Computed values

Calculations on Ga-site Zn (Zn_Ga) in GaNbO₄ (gallium orthoniobate) [C2/m] with derived from HSE06, and from the study of a defect (r2SCAN, against HSE06's band edges, with one trapped carrier's self-interaction removed) yield a depth of the dopant acceptor level from the nearest band edge of 1.42 eV.